| Crystal | Symmetry | Theory | Conventional cell volume (12 atoms) [Å³] |
|---|---|---|---|
| C₂NNbZr₂ | I4/mmm, #139 | HSE06 | 143.9 |